Simulation summary

Crystal; Space group; System; Method; Harmonic vibrational heat capacity at T = 298 K using a machine-learning force field (MLFF) [J/(mol K)]
ScBO3; C2/c; -; a learned potential, harmonic, at constant volume, on a structure that the potential relaxed and DFT didn't; 74.5
actinium cadmium indium oxide (AcCdInO4); Pnma; -; PET-MAD, harmonic, at constant volume, on a structure that the potential relaxed and DFT didn't; 148.4
strontium calcium silicide (SrCaSi); Pnma; element: Sr; a learned potential, harmonic, at constant volume, on a structure that the potential relaxed and DFT didn't; 71.1
bismuth rhenium oxide (Bi4Re2O13); Pc; -; a learned potential, harmonic, at constant volume, on a structure that the potential relaxed and DFT didn't; 369
K4Na5Li3S6O24; P3; -; a learned potential, harmonic, at constant volume, on a structure that the potential relaxed and DFT didn't; 735
Li-Sr compound Li17Sr2; R-3m; element: Sr; a learned potential, harmonic, at constant volume, on a structure that the potential relaxed and DFT didn't; 435
perovskite BiRhO3; -; -; a learned potential, harmonic, at constant volume, on a structure that the potential relaxed and DFT didn't; 99.5
zirconium cobalt hydride (ZrCoH3); Cmcm; element: H; a learned potential, harmonic, at constant volume, on a structure that the potential relaxed and DFT didn't; 57.0